First-principles data

compound; space group; theory; remark; result
Y₄Bi₂O; I4/mmm; DFT (r2SCAN); -; "unit-cell volume (14 atoms) 356.7 Å³; volume per atom 25.48 Å³"
AlNbO₄ (aluminium niobate); P2₁/c; SevenNet-0 (machine-learned potential); -; "cell volume V 128.9 Å³; number of formula units Z 2"
MnCo2InGa2; I4/mmm; DFT (r2SCAN); doubtful; volume of the conventional unit cell (Z = 4) 331.7 Å³
V₃B₄; Immm; r2SCAN-L; -; volume of the unit cell (Z = 2) 118.8 Å³
Cu₂TlInSe₄; I-4; PET-OMat-S (machine-learned potential); -; "cell volume V 415.5 Å³; number of formula units Z 2"
NiFe₂; Fm-3m; DFT-PBE; -; "cell volume 166.3 Å³; number of formula units Z 4; volume per atom 13.86 Å³"
CH₃Cl; Cmc2₁; r2SCAN+D3(BJ); -; unit cell volume (Z = 4) 228.4 Å³
TaVAl; Imma; BEEF-vdW; -; conventional cell volume (12 atoms) 186.8 Å³
SrHF (strontium hydride fluoride); P4₂/mmc; optB86b-vdW; -; unit cell volume (6 atoms) 97.86 Å³
Ga₅RuO₄; P4/mmm; DFT (r2SCAN); -; cell volume V (Z = 1) 129.8 Å³
Mg₂CdZnO₄; P4mm; DFT-PBEsol; -; "unit cell volume 84.37 Å³; number of formula units Z 1; volume per atom 10.55 Å³"
Sc₂Ge₂O₇ (scandium pyrogermanate); C2/c; PET-OMAD-S (machine-learned potential); -; conventional cell volume (44 atoms) 544.9 Å³